[r2SCAN meta-GGA] As2CrMn2 (space group C2/m): formation energy = -0.33 eV per atom
[r2SCAN+rVV10] AgS2Y (space group R-3m), spin polarization neglected: formation energy = -1.54 eV per atom
[r2SCAN meta-GGA] CsCl-type InYb: formation energy = -0.62 eV per atom
[r2SCAN meta-GGA] F3HgNi (space group Pm-3m): formation energy = -1.68 eV per atom
[r2SCAN meta-GGA] NaNiAs (space group P63/mmc): formation energy = -0.28 eV per atom
[r2SCAN meta-GGA] CInRh3 (space group Pm-3m): formation energy = -0.20 eV per atom
[r2SCAN meta-GGA] LiPt2Cu (space group R-3m): formation energy = -0.39 eV per atom
[r2SCAN meta-GGA] CaCO3 (space group P213): formation energy = -2.38 eV per atom [observed: CaCO3 (limestone (calcite), R-3c): formation enthalpy = -1206.9 kJ/mol (298.15 K)]